Computed values

r²SCAN predicts that BaMgAu2Si2 in P-3m1, #164 has an incompressibility of 78 GPa.

r²SCAN gives MgRhGa4 in Pmma a rhodium 4d density of states at the Fermi energy per eV per rhodium atom of 0.23, a gallium 4s density of states at the Fermi energy per eV per gallium atom of 0.039 and a gallium 4p density of states at the Fermi energy per eV per gallium atom of 0.19.

r²SCAN gives the (01-12) NaLi3BaB6O12 surface in R-3, #148 (outermost layer O, subsurface B) a displacement of surface oxygen atoms away from the middle of the slab of -0.99 angstrom.

r2SCAN+U gives A-site-ordered perovskite YCu3Mn4O12 in Im-3, #204 an E_f of -1.86 eV atom⁻¹.

HSE06 on a learned potential's paths gives vacancy-mediated Cu self-diffusion in černýite (copper cadmium tin sulfide) (ion charge: 1, path: the easiest) a migration barrier of 1.14 eV.

r²SCAN gives Ta4Ir5Sb5 in I-4, #82 (remark: signs depend on the cell's orientation) a d14 coefficient of 3.6 pC/N, a d15 coefficient of -2.3 pC/N, a d31 coefficient of -1.3 pC/N and a d36 coefficient of 4.0 pC/N.

r²SCAN gives Ca2RhPd in P4/mmm a per-atom electron population of the occupied Rh(4d) states of 9.0, a centre of gravity of the occupied Rh 4d states with respect to the Fermi energy of -1.54 eV, a per-atom electron population of the occupied Pd(4d) states of 9.7 and a centre of gravity of the occupied Pd 4d states with respect to the Fermi energy of -2.68 eV.

r2SCAN + SOC gives Ag2HgSnSe2S2 in Fmm2, #42 (remark: The undoped crystal's own electrons and holes change the coefficient by 10 μV/K or more up to 10¹⁹ per cm³ at 300 K, up to 10²⁰ at 600 K and up to 10²⁰ at 900 K, and the second set's often at heavier doping and lower temperature too. Those values, of which some even have their sign reversed, hang on the gap, and on giving electrons and holes the same relaxation time. r2SCAN usually makes a gap too narrow. HSE06 gives these bands a gap of 0.59 eV) a Seebeck coefficient S_a of the undoped material at room temperature of -20 μV/K, a Seebeck coefficient S_a of the undoped material at 600 K of 2 μV/K, a Seebeck coefficient S_a of the undoped material at 900 K of 12 μV/K, a thermopower S (undoped, b direction, 300 K) of -143 μV/K, a thermopower S (undoped, b direction, 600 K) of -119 μV/K and a thermopower S (undoped, b direction, 900 K) of -106 μV/K.

GW (G0W0 from r2SCAN) predicts that SnP2O6F2 in P-3 has a calculated E_gap of 8.40 eV.

r²SCAN gives Gd2S3-type yttria in Pnma, #62 a theoretical density of 5.86 g/cm³, an energy relative to competing phases of 101 meV per atom and a crystal binding energy relative to isolated atoms of 7.12 eV atom⁻¹. Experimentally, Y2O3 (cubic, Ia-3) has a density of 5.03 g/cm³ (X-ray density) and a cohesive energy of 7.2726 eV per atom (0 K).

HSE gives La3SnO6 in R-3 an optical dielectric constant of 4.03, an index of refraction of 2.01, a linear birefringence of 0.038, a reflectance R (hν < E_g) of 0.112 and an electronic part of the polarisability (α_el) of 21.0 Å³ per formula unit.

r²SCAN gives Fe2SbTe3 in Pm a ρ × λ (worst axis) of 455 ×10⁻¹⁶ Ω m².

r²SCAN gives ordered Mg0.75Hg0.25Te in I-42m, #121 an incompressibility of 38 GPa.

r²SCAN predicts that Mg2Cd2ZnTe5 in R3m, #160 has an E_f of -0.75 eV atom⁻¹.

r²SCAN gives ordered Hf0.5Zr0.5O2 in P2_1, #4 a dominant Raman mode frequency of 123 1/cm, a percentage share of the strongest Raman line in the spectrum's area of 10, a scattering efficiency of the strongest Raman line of 69 ×10⁻⁹ per cm per sr, a total Raman scattering efficiency of 730 ×10⁻⁹ per cm per sr and a mean ε_∞ of 4.87.

r²SCAN predicts that Ag4AlF7 in C2/m, #12 has a band gap pressure coefficient of -16.6 meV/GPa, a calculated band gap volume deformation potential of 0.66 eV and a B of 40.0 GPa.

HSE predicts that MnIn2Se2S2 in C2 has a calculated min. direct gap of 2.30 eV.

r²SCAN predicts that HfV2N in P4/nmm has an E_f of -0.97 eV atom⁻¹.

r²SCAN predicts that the (105) Pd3Pt2 surface in I4/mmm, #139 has a work function Φ of 5.38 eV.

r²SCAN predicts that LaY3Pd4 in Pm, #6 has a mean La Bader volume of 22.6 Å^3, a mean Y Bader volume of 16.5 Å^3 and a mean Pd Bader volume of 28.0 Å^3.

r2SCAN+U+rVV10 predicts that Tl5Mn3Cl12 in P-62m, #189 has a total magnetic moment per atom of 0.71 Bohr magnetons per atom.

SG4 predicts that TaNbW2Co6Ni6 in Imm2, #44 has a density of states within about 0.4 eV of the Fermi energy of 0.711 states/eV per atom.

HSE gives ordered MgS0.8Se0.2 in R3m, #160 (remark: without LO-TO splitting) a top zone-centre optical mode of 409 1/cm.

HSE predicts that NiAs-type magnesium oxide in P6_3/mmc, #194 has a calculated E_g^dir of 6.183 eV. Measurements on MgO (magnesia, Fm-3m) find a band gap of 7.8 eV.

r²SCAN gives LaYAlSi in Amm2 a magnetic moment at the La site of 0.09 μ_B and a magnetic moment at the Y site of 0.10 μ_B.

GGA-PBEsol predicts that Cl incorporated on the N sublattice in Mg3AuN in Pm-3m, #221 (1 in 8) (remark: doubtful) has a substitution energy of 1.92 eV.

r2SCAN+U shifted to the HSE06 gap gives Ca2VO3 in Immm, #71 a long-wavelength limit of the optical refractive index n_∞ of 2.01, an optical dielectric constant of 4.03, a refractive index at a wavelength of 589 nm of 2.06, a Δn(λ → ∞) of 0.015, a Δn(589 nm) of 0.018 and an Abbe number V_d of 23.

r2SCAN+rVV10 predicts that SrGaAlSe4 in P4/nbm, #125 has an elastic shear modulus of 22.7 GPa, a modulus of elasticity of 56.3 GPa, a Poisson's ratio ν of 0.24, a theoretical density of 4.48 g/cm³, a B of 35.2 GPa and a Ranganathan–Ostoja-Starzewski anisotropy index of 0.36.

r2SCAN+rVV10 gives Ba2SnTe3 in C2/c, #15 a Sn–Te nearest-neighbor distance of 2.97 angstrom and a Ba–Te nearest-neighbor distance of 3.45 angstrom.

HSEsol gives YLuO3 in R3c, #161 (remark: doubtful) a harmonic mean of the directional hole effective masses of 1.803 m_0.

r²SCAN gives In2Al3P3S3 in Pmm2, #25 an incompressibility of 52 GPa.

r²SCAN gives Ti4GaAs in P4/mcc, #124 a titanium 3d density of states at the Fermi energy per eV per titanium atom of 0.60, a gallium 4s density of states at the Fermi energy per eV per gallium atom of 0.010, a gallium 4p density of states at the Fermi energy per eV per gallium atom of 0.15, an arsenic 4s density of states at the Fermi energy per eV per arsenic atom of 0.010 and an arsenic 4p density of states at the Fermi energy per eV per arsenic atom of 0.076.